DFT results

r2SCAN+rVV10 predicts that C2H11N9O8 in Cc, No. 9 has an energy above hull of 390 meV/atom, a cohesive energy of 3.97 eV/atom and a density of 1.85 g/cm³. r2SCAN predicts that Sr3GeO5 in P4/ncc, No. 130 (at 600 K) has a frequency below which heat is carried in 100 nm grains (50%) of 61 cm-1 and a frequency below which heat is carried in 100 nm grains (90%) of 192 cm-1. r2SCAN gives In5Te in Cmmm, No. 65 an electrons per atom (filled shells, In 5s) of 1.4, a band centre from the Fermi level (filled shells, In 5s) of -4.53 eV, an electrons per atom (filled shells, In 5p) of 1.6, a band centre from the Fermi level (filled shells, In 5p) of -3.61 eV, an electrons per atom (filled shells, Te 5s) of 1.8 and a band centre from the Fermi level (filled shells, Te 5s) of -11.30 eV. Experimentally, BaGeS3 (orthorhombic) has a density of 3.83 g/cm³ (calculated from X-ray cell). r2SCAN+rVV10 gives BaGeS3 in C2/m an energy above hull of 30 meV/atom, a cohesive energy of 4.42 eV/atom and a density of 3.94 g/cm³. PET-OMAD-S (machine-learned potential) gives ZnIn4N4S in R3m (+1% biaxial strain in the (0001) plane) a lowest optical phonon at the zone centre (negative if imaginary) of 41.10 cm⁻¹. LDA gives UAl3 in Pm-3m (remark: in its own antiferromagnetic order) a magnetic moment of 0.00 μB/atom. r2SCAN+rVV10 gives SrCaPbBr6 in P42nm an energy above hull of 45 meV/atom, a cohesive energy of 3.67 eV/atom, a density of 4.13 g/cm³ and a formation energy with spin-orbit coupling of -1.845 eV/atom. HSE06 gives Mg3PN3 in P63/mmc (on the lattice of Mg3BN3) a computed band gap of 0.00 eV. r2SCAN predicts that Mg3Ba in Cmcm, No. 63 has a volume of 32.6 Å³/atom. r2SCAN with HSE06 band edges gives a ScH2/α-Ga2O3(0001) Schottky contact (remark: this method failed its lab check) an electron barrier of -0.01 eV and a hole barrier of 4.63 eV. PBEsol predicts that Pb3MgSeSTe2 in Pm, No. 6 has a hole mass (harmonic mean over directions) of 0.569 m_e. r2SCAN+rVV10 shifted to the HSE06 gap gives PuK2I4Br2 in C2/m, No. 12 a refractive index at long wavelengths of 2.06, an electronic permittivity of 4.25, a refractive index at 589 nm of 2.24, a birefringence at long wavelengths of 0.127, a birefringence at 589 nm of 0.512 and an onset of direct absorption at 1 per μm of 1.70 eV. r2SCAN+U gives Y2NiB4O10 in P21/c (at 600 K) a lattice thermal conductivity of 6.2 W/(m K), an isotopically pure lattice thermal conductivity of 6.3 W/(m K), a lattice thermal conductivity in 100 nm grains of 4.7 W/(m K), a lattice thermal diffusivity of 1.6 mm²/s, an isochoric heat capacity of 3.88 MJ/(m³ K) and a heat capacity weighted anharmonic linewidth percent of frequency of 2.1. r2SCAN, for the best-conducting or the mean polarisation predicts that Cu4SiS5 in I-4, No. 82 has an energy of the lowest plasmon for the best-conducting or the mean polarisation of 1.66 eV. r2SCAN+U gives CuCoP2O8 in P21/m, No. 11 a volume of 11.9 Å³/atom. HSE06 + spin-orbit coupling gives ZnCd3O4 in Cmmm, No. 65 a undoped Seebeck coefficient (600 K) of -452 μV/K and a undoped Seebeck coefficient (900 K) of -287 μV/K.